Task: estimate the linear response in r²SCAN result for CsCl-type ruthenium monosilicide in Pm-3m.
Answer: electron-phonon coupling parameter λel-ph 0.15